- Na4Li4HfSnO8 in P-1: r²SCAN unit cell volume 212.1 Å³, number of atoms in the cell 18, volume per atom 11.78 Å³
- Cu2CdSnSe3S in Cm: r²SCAN+rVV10 unit cell volume (16 atoms) 373.0 Å³, volume per atom 23.31 Å³
- Tl2Te5 in I4/m: LAK unit cell volume 562.9 Å³, number of atoms in the cell 14
- Ta3Mn in P4/mmm: r²SCAN unit cell volume 64.57 Å³, number of formula units Z 1, volume per atom 16.14 Å³
- VPt2SSe5 in Cm: rev-vdW-DF2 unit cell volume (Z = 2) 369.4 Å³
- KAsP2O8 in P-3: r²SCAN unit cell volume 156.6 Å³, number of atoms in the cell 12
- In2BNP2 in Cm: HSE unit cell volume 203.3 Å³, number of atoms in the cell 12
- RaBaAlNbO6 in F-43m: r²SCAN unit cell volume 519.2 Å³, number of formula units Z 4
- AgAuAl2S4 in I-4: GGA-PBEsol unit cell volume 328.6 Å³, number of formula units Z 2, volume per atom 20.54 Å³
- In2Si4O11 in P-1: rVV10 unit cell volume 256.8 Å³, number of formula units Z 1
- RbIrSe2 in R3m: r²SCAN unit cell volume (hexagonal axes) 291.5 Å³, number of formula units Z 3, volume per atom 24.29 Å³
- Cd2Pd3Si in R-3m: GGA-PBEsol unit cell volume (hexagonal axes, Z = 3) 289.5 Å³, volume per atom 16.08 Å³